Task: estimate the PET-OMAD-S (machine-learned potential) result for CaCdS2O8 (Amm2).
Answer: cell volume (Z = 2) 297.6 Å³

Q: What does PET-OMAD-S (machine-learned potential) give for gold?
A: The unit-cell volume is 67.75 Å³ and the number of atoms in the cell is 4.

Q: What does DFT-r2SCAN give for rhombohedral BFO?
A: The conventional cell volume (hexagonal axes, 30 atoms) is 373.4 Å³.

Q: What does DFT-r2SCAN give for Mg2La2Au2Si3Ge (#5)?
A: The unit cell volume is 405.2 Å³ and the number of formula units Z is 2.

Task: estimate the DFT-r2SCAN result for LaPtSb (#216).
Answer: conventional cell volume 319.4 Å³, number of atoms in the cell 12 and volume per atom 26.62 Å³

Q: What does PET-OMat-S (machine-learned potential) give for Ta2NbWMo2 (#35)?
A: The unit cell volume (12 atoms) is 203.6 Å³.

Q: What does DFT-r2SCAN give for SrMgF4 (P21)?
A: The cell volume V is 951.1 Å³, the number of formula units Z is 12 and the volume per atom is 13.21 Å³.

Q: What does rVV10 give for 14H polytype of lead diiodide?
A: The cell volume (Z = 7) is 897.1 Å³.

Q: What does r2SCAN+D3(BJ)-ATM give for YZrIn2 (#225)?
A: The unit cell volume is 382.4 Å³ and the number of formula units Z is 4.

Q: What does DFT (LDA) give for ZnNbF6 (#149)?
A: The cell volume V is 94.89 Å³, the number of formula units Z is 1 and the volume per atom is 11.86 Å³.

Q: What does DFT-PBEsol give for ordered SrNi2Mg1.5Zn1.5 (#65)?
A: The volume of the unit cell is 425.9 Å³ and the number of atoms in the cell is 24.

Q: What does SevenNet-l3i5 (machine-learned potential) give for Pt3Ag2Cu2 (#2)?
A: The conventional cell volume (7 atoms) is 106.2 Å³.